Computed values

Task: estimate the r2SCAN result for rhombohedral Ba7Pd(BO3)6 (R-3, No. 148).
Answer: E_above_hull 0.0 meV per atom, energy of cohesion 6.11 eV atom⁻¹ and density 5.02 g cm⁻³

Task: estimate the r2SCAN result for BaAu6Si2 (P4/mmm).
Answer: N(EF) including spin-orbit coupling 0.25 per eV per atom

Task: estimate the r2SCAN result for monoclinic Cu2SO4 (copper(I) sulfate) (C2/c, No. 15).
Answer: cv at 298 K 0.549 J/(g K)

Task: estimate the r2SCAN result for tetragonal Rh4AuIn5 (P4/mmm, No. 123).
Answer: bare conduction-electron plasma energy Ep 5.08 eV, minimum principal-axis bare plasma energy ħω_p,min 4.91 eV, lowest plasmon energy ħω_pl 12.92 eV, plasmonic FOM (−Re ε/Im ε) at 633 nm 0.18, fraction of incident sunlight absorbed by an opaque specimen 40 % and visible light transmittance of a 10 nm film 31 %

Task: estimate the PBEsol result for Mg3Sb2O8 (Cmce).
Answer: cell volume per atom 12.0 Å³ per atom

Task: estimate the HSE06+SOC result for tetragonal Ca3BN3 (P4/mmm, No. 123).
Answer: relaxation-time-normalized electrical conductivity of the undoped crystal at 900 K 0.0022 ×10¹⁸ per Ω m s

Q: What does PBEsol give for FeCo4Ni2 (R3m) (-1.5% biaxial strain in the (0001) plane)?
A: The net magnetic moment μ is 1.41 μ_B/atom.

Task: estimate the r2SCAN result for tetragonal Ag3MnS4 (I-42m, No. 121).
Answer: elastic stiffness C11 75.3 GPa, elastic stiffness C12 59.5 GPa, elastic stiffness C13 57.1 GPa, elastic stiffness C33 62.8 GPa, elastic stiffness C44 10.5 GPa and elastic stiffness C66 12.6 GPa

Q: What does PBEsol give for hexagonal Sc2GeN (P63/mmc, No. 194)?
A: The density is 4.89 g cm⁻³, the decomposition energy (negative if stable) is 55 meV per atom and the electronic DOS g(EF) is 0.28 per eV per atom.

Task: estimate the HSE06 result for monoclinic K2Cu2MgCl6 (C2/m, No. 12).
Answer: calculated electronic band gap 3.75 eV

Task: estimate the r2SCAN result for the (001) monoclinic HfPdGe surface (P21/m, No. 11) (terminated by Pd over Ge and Hf).
Answer: vacuum work function 4.37 eV

Task: estimate the r2SCAN with HSE06's shift result for amorphous 51.5Al2O3–48.5SiO2 (mol%) (remark: a learned potential made the glass).
Answer: calculated Tauc gap 5.930 eV and optical constant n at 633 nm 1.617

Task: estimate the r2SCAN result for Ag2PtO4 (C2/m).
Answer: formation energy per atom -0.28 eV atom⁻¹

Experiment gives CaWO4 (I41/a) a refractive index of 1.92 (at 430 nm). Experiment gives CaWO4 (scheelite, I41/a) an electronic permittivity of 3.65 (in the basal plane) and a size of the birefringence of 0.017 (at 589 nm).
Task: estimate the r2SCAN result for tetragonal CaWO4 (calcium tungstate) (I41/amd, No. 141).
Answer: ε_inf 3.10, lattice contribution to the permittivity ε_latt 4.74, real part of the refractive index 1.76, birefringence Δn 0.069, sub-bandgap reflectance 0.076 and electronic polarizability 8.86 Å³ per formula unit

Q: What does LDA give for tetragonal Pd2CuAl4 (P4/mmm, No. 123)?
A: The density of states within about 0.4 eV of the Fermi energy is 0.301 states/eV per atom.

Q: What does HSE06 give for rhombohedral Na2PbVCl6 (R3, No. 146)?
A: The calculated direct gap Eg^dir is 3.65 eV and the calculated Eg (with SOC) is 2.96 eV.